Ba2Pt2Au2BiAsSb2 [Pm, monoclinic] | r2SCAN | unit cell volume: 251.6 Å³ | number of formula units Z: 1
Mg3PdIn2 [Cmmm, orthorhombic] | r2SCAN | unit cell volume: 483.8 Å³ | number of formula units Z: 4
A15 Nb3Pt [Pm-3n] | r2SCAN+rVV10 | volume of the unit cell: 139.3 Å³ | number of atoms in the cell: 8
Nb3Pd [Pm-3n, cubic] | r2SCAN | volume of the conventional unit cell (Z = 2): 138.3 Å³
B-tantala | r2SCAN | unit cell volume: 335.2 Å³ | number of atoms in the cell: 28
BaCa2CuF8 [P-1, triclinic] | r2SCAN+U | unit cell volume: 179.4 Å³ | number of formula units Z: 1 | volume per atom: 14.95 Å³
Hf2ZrSe4Te2 [C2/m, monoclinic] | r2SCAN+D3(BJ) | cell volume (18 atoms): 493.7 Å³ | volume per atom: 27.43 Å³
NaAg3F4 [Pm-3m] | PET-MAD-S 1.6 (machine-learned potential) | unit cell volume: 116.7 Å³ | number of formula units Z: 1
TaNiAgAl [F-43m, cubic] | MACE-MPA-0 (machine-learned potential) | unit-cell volume (Z = 4): 243.3 Å³ | volume per atom: 15.21 Å³
CrMoO6 [Pm, monoclinic] | PBE+D3(BJ) | cell volume V (8 atoms): 118.4 Å³ | volume per atom: 14.81 Å³
sulfur (S) [C2/c, monoclinic] | SevenNet-0+D3(BJ) (machine-learned potential) | conventional cell volume (8 atoms): 209.6 Å³
Ni3InGa2 [P-3m1] | r2SCAN | unit cell volume: 79.20 Å³ | number of atoms in the cell: 6
Zn2Hg2SSe3 [P3m1, trigonal] | PBEsol | volume of the unit cell: 197.8 Å³ | number of atoms in the cell: 8 | volume per atom: 24.73 Å³
Li2BaSi2 [I4/mmm] | PBE | unit cell volume: 222.3 Å³ | number of formula units Z: 2
Li18Si3Ge5 [P3m1, trigonal] | PW91 | unit cell volume (26 atoms): 406.4 Å³
SrPt2SbGe [P4/nmm, tetragonal] | PET-OMAD-S (machine-learned potential) | unit cell volume (10 atoms): 210.8 Å³